DFT results

According to r2SCAN+SOC, Fr2AsOCl4F in I4mm, No. 107 has a unit cell volume (Z = 2) of 531.6 Å³ and a volume per atom of 29.54 Å³.